According to DFT-PBEsol, LaScNi4In2 (space group P-6m2) has a bulk resistivity at room temperature of 26.2 μΩ-cm.

According to DFT-PBEsol, SrPt₃P (space group I4mm) (on the lattice of CaPt3P) has a bulk resistivity at room temperature of 39.2 μΩ-cm.

At the DFT-r2SCAN level, Hf2MoAl3 (space group R-3m) shows a bulk resistivity at room temperature of 35.5 μΩ-cm.

According to DFT-r2SCAN, Sc₂CuPd (space group Fm3̄m) has a bulk resistivity at room temperature of 16.5 μΩ-cm.

At the DFT-PBEsol level, Sc₃ZnO (space group P6₃/m) (remark: doubtful) shows a bulk resistivity at room temperature of 150.8 μΩ-cm.

At the DFT-r2SCAN level, BaCa2Mg (space group P4/mmm) shows a bulk resistivity at room temperature of 39.1 μΩ-cm.

According to DFT-r2SCAN, LuAu₄ (space group I4/m) has a bulk resistivity at room temperature of 11.0 μΩ-cm.

According to DFT-PBEsol, Sr2CaAl (space group P4mm) has a bulk resistivity at room temperature of 46.8 μΩ-cm.

In the lab, Au (Fm-3m) shows a resistivity of 2.2 μΩ cm (fcc, 300 K). At the DFT-PBEsol level, face-centered cubic Au shows a bulk resistivity at room temperature of 2.4 μΩ-cm.

At the DFT-PBEsol level, ScRhIn5 (space group P4/mmm) shows a bulk resistivity at room temperature of 15.3 μΩ-cm.

At the PBEsol with spin–orbit coupling level, HfAl₄C₄ (space group P3̄m1) shows a bulk resistivity at room temperature of 58.0 μΩ-cm.

At the DFT-r2SCAN level, SrCoB (space group P4/nmm) shows a bulk resistivity at room temperature of 19.0 μΩ-cm.

According to DFT-r2SCAN, DyPtGa (space group Pnma) has a bulk resistivity at room temperature of 35.0 μΩ-cm.

At the DFT-r2SCAN level, ScZn3 (space group P63/mmc) shows a bulk resistivity at room temperature of 22.1 μΩ-cm.

At the DFT-PBEsol level, Nb₄Rh (space group R3̄m) shows a bulk resistivity at room temperature of 22.9 μΩ-cm.

At the DFT-PBEsol level, ZnLaPtAu (space group R3m) (on the lattice of MgLaPtAu) shows a bulk resistivity at room temperature of 20.2 μΩ-cm.

According to DFT-r2SCAN, Zr2Ru3In (space group P4/mmm) has a bulk resistivity at room temperature of 9.1 μΩ-cm.

According to DFT-PBEsol, PrCo₄B (space group P6/mmm) has a bulk resistivity at room temperature of 37.0 μΩ-cm.

According to DFT-PBEsol, TiPdNiAu (space group I-4m2) has a bulk resistivity at room temperature of 10.7 μΩ-cm.

At the DFT-r2SCAN level, Ru₂Co (space group P6̄2m) shows a bulk resistivity at room temperature of 28.1 μΩ-cm.

According to DFT-PBEsol, CaPt₆B₂ (space group P6/mmm) has a bulk resistivity at room temperature of 7.6 μΩ-cm.

According to DFT-r2SCAN, Mg2NiCu3 (space group R-3m) (on the lattice of Mg2IrCu3) has a bulk resistivity at room temperature of 7.8 μΩ-cm.

When ThC (Fm-3m) is measured, the resistivity is 25 μΩ cm (rock salt). At the PBEsol with spin–orbit coupling level, rock-salt ThC (space group Fm-3m) shows a bulk resistivity at room temperature of 65.0 μΩ-cm.

According to DFT-PBEsol, Sc₃ZnAl₂ (space group P4/mmm) has a bulk resistivity at room temperature of 23.0 μΩ-cm.

At the DFT-r2SCAN level, PtAuCuZn (space group Pmmm) shows a bulk resistivity at room temperature of 5.2 μΩ-cm.

According to DFT-r2SCAN, Zr₃In (space group Pm3̄m) has a bulk resistivity at room temperature of 35.0 μΩ-cm.

According to DFT-PBEsol, V₆C₃N (space group R3) has a bulk resistivity at room temperature of 63.3 μΩ-cm.

According to PBEsol with spin–orbit coupling, ZrI₃ (space group P6₃/mcm) has a bulk resistivity at room temperature of 210.0 μΩ-cm.

According to DFT-PBEsol, SrGa₂H₂ (space group P3̄m1) (remark: doubtful) has a bulk resistivity at room temperature of 31.8 μΩ-cm.

At the DFT-r2SCAN level, PtZn₃ (space group I4/mmm) shows a bulk resistivity at room temperature of 10.0 μΩ-cm.

According to DFT-PBEsol, Fe5Rh3 (space group Im-3m) has a bulk resistivity at room temperature of 4.3 μΩ-cm.

According to DFT-r2SCAN, TaMoN (space group P4/nmm) (remark: Its bands change steeply within kT of the Fermi level, as in a semimetal, so the values depend strongly on where the functional puts the bands' edges) has a bulk resistivity at room temperature of 12.0 μΩ-cm.